Computed values

## Hg2CdZnTe4 (P-42m)
r2SCAN+rVV10 results
volume: 32.9 Å³ per atom